AgInTe<sub>2</sub> in P2<sub>1</sub>, #4 | DFT (PBEsol) | power reflection coefficient at 589 nm: 34.04 % | n(589 nm): 3.253 | extinction coefficient κ (λ = 589 nm): 1.280 | n(193 nm): 1.249 | extinction coefficient κ (λ = 193 nm): 1.978; vs experimental value: AgInTe2 (chalcopyrite, I-42d): refractive index = 3.4
high-pressure clinoenstatite (MgSiO3) in C2/c, +2% biaxial strain in the (100) plane | mBEEF | power reflection coefficient at 589 nm: 5.714 % | n(589 nm): 1.628 | extinction coefficient κ (λ = 589 nm): 0.000 | n(193 nm): 1.841 | extinction coefficient κ (λ = 193 nm): 0.033; vs experimental value: unstrained MgSiO3 (clinoenstatite): refractive index = 1.654 (at 589 nm, single value for biaxial crystal)
Ge<sub>5</sub>SnSe<sub>4</sub>Te<sub>2</sub> in Pmm2, #25 | DFT (r2SCAN) | power reflection coefficient at 589 nm: 55.40 % | n(589 nm): 4.793 | extinction coefficient κ (λ = 589 nm): 3.071 | n(193 nm): 0.811 | extinction coefficient κ (λ = 193 nm): 2.163
Ti<sub>2</sub>Ni<sub>7</sub> in C2/m, #12 | DFT (r2SCAN) | power reflection coefficient at 589 nm: 62.27 % | n(589 nm): 3.397 | extinction coefficient κ (λ = 589 nm): 4.084 | n(193 nm): 0.813 | extinction coefficient κ (λ = 193 nm): 2.001
Zn2Hg2SSe3 in P-421m | DFT-LDA | power reflection coefficient at 589 nm: 28.90 % | n(589 nm): 3.039 | extinction coefficient κ (λ = 589 nm): 0.885 | n(193 nm): 2.029 | extinction coefficient κ (λ = 193 nm): 1.827
AgInOS in P2<sub>1</sub>/c, #14, with the lattice vectors of AgGaOS | evGW0@r2SCAN | power reflection coefficient at 589 nm: 22.47 % | n(589 nm): 2.788 | extinction coefficient κ (λ = 589 nm): 0.186 | n(193 nm): 2.120 | extinction coefficient κ (λ = 193 nm): 1.660
SrAg<sub>2</sub>SnS<sub>3</sub>Se in P1, #1 | DFT (PBEsol) | power reflection coefficient at 589 nm: 29.70 % | n(589 nm): 3.277 | extinction coefficient κ (λ = 589 nm): 0.593 | n(193 nm): 1.855 | extinction coefficient κ (λ = 193 nm): 1.992
Hf<sub>4</sub>ZrRh in P4/mmm, #123, uniaxial strain ∥ [001]: +1% | DFT-LDA | power reflection coefficient at 589 nm: 55.37 % | n(589 nm): 3.308 | extinction coefficient κ (λ = 589 nm): 3.330 | n(193 nm): 1.194 | extinction coefficient κ (λ = 193 nm): 2.276
Hf2Ga in I4/mcm | DFT (PBEsol) (remark: doubtful: two programs disagree under PBEsol) | power reflection coefficient at 589 nm: 39.74 % | extinction coefficient κ (λ = 589 nm): 2.016 | n(193 nm): 2.262
Rb<sub>3</sub>IrH<sub>6</sub> in Fm-3m, #225, under 3 GPa | HSE06+BSE | power reflection coefficient at 589 nm: 10.98 % | n(589 nm): 1.991
SrPbZnSb<sub>2</sub> in Cmc2<sub>1</sub>, #36, with the lattice vectors of SrSnZnSb<sub>2</sub> | DFT (PBEsol) | power reflection coefficient at 589 nm: 58.39 % | n(589 nm): 4.456 | extinction coefficient κ (λ = 589 nm): 3.615 | n(193 nm): 0.607 | extinction coefficient κ (λ = 193 nm): 2.088